DFT results

1. rhombohedral YScAl2O6 [R-3]: r²SCAN computed bandgap energy 5.39 eV